Simulation summary

| Formula | Symmetry | Case | Functional | Remark | Result |
|---|---|---|---|---|---|
| ThGeI6 | P-31c | - | r²SCAN+rVV10 | - | average volume per atom 41 A^3/atom |
| Cd2Zn2S3Se | P3m1 | - | DFT-PBEsol | - | softest optical mode frequency at q = 0 (negative if unstable) 26.05 cm-1 |
| PdPtZn | Pnma | - | DFT-PBE | - | shear modulus of elasticity 41.8 GPa; E-modulus 116 GPa |
| Cs2I6Th | Fm-3m | - | r²SCAN+rVV10 | - | formation energy -1.6 eV atom⁻¹ |
| MnFeCo$_2$As$_2$ | P2$_1$/m, no. 11 | - | DFT-PBE | - | average volume per atom 13 A^3/atom |
| wurtzite CdS | P6$_3$mc, no. 186 | neutral native Cd interstitial (Cd$_{\mathrm{i}}$), supercell of 36 atoms | DFT-r2SCAN | - | largest displacement of a host atom 0.154 Å |
| CsAlTiO4 | F-43m | - | DFT-PBEsol | - | crystal density 3.26 g/cm³ |
| rock-salt CaSe | Fm-3m | - | optB88-vdW | - | hole conductivity effective mass (directional harmonic mean) 0.403 m_0 |
| TbNbRu$_2$ | Fm-3m, no. 225 | temperature: 300, doping: 20 | DFT-r2SCAN | 4f levels left out | electron conductivity effective mass m*$_c$ (n = 10²⁰ cm⁻³, T = 300 K) 0.15 m_0; complexity factor N$_v$*K* at an electron doping level of 10²⁰ cm⁻³ and T = 300 K 22.7; p-type conductivity mass at 300 K and a doping level of 10²⁰ cm⁻³ 0.22 m_0; N$_v$*K* for holes (p = 10²⁰ cm⁻³, T = 300 K) 16.9 |
| ZrPbPBr | Pmn2$_1$, no. 31 | freestanding sheet, 2L | optB88-vdW | - | cleavage energy 0.4 J m-2 |
| SrEu2Cl6 | P-62m | - | DFT-r2SCAN | - | net spin moment 1.6 μB per atom |
| ordered Sc$_{0.5}$Ga$_{0.5}$N | R-3m, no. 166 | constrained to the ScInN$_2$ lattice | PW91 | - | electron effective mass 0.55 m_0 |
| ordered BiOBr$_{0.5}$Cl$_{1.5}$ | Cm, no. 8 | - | DFT-r2SCAN | - | crystal density 5.78 g/cm³; energy above the convex hull of competing phases 26 meV/atom; E$_{coh}$ 2.99 eV atom⁻¹ |
| ZrSiO | P4/nmm, no. 129 | - | DFT-PBE | - | softest optical mode frequency at q = 0 (negative if unstable) 146.4 cm-1 |
| homoepitaxial growth of Pd on Pd(100) at 385 K with a flux of 0.5 ML s⁻¹ | - | - | VASP (PBE) | - | intralayer diffusion barrier 0.737 eV; step-edge descent barrier 0.901 eV; decimal logarithm of the island density per square centimetre 13.05; bare area fraction of the seed at θ = 1 ML 29.5 %; share of atoms swapped into the seed layer 0.0 % |
| Mn$_2$OI$_2$ | I4/mmm, no. 139 | transition: Néel | r²SCAN+U+rVV10 fit to orders, mean field | - | MFA antiferromagnetic transition temperature T_N by energy-mapping analysis 393 K |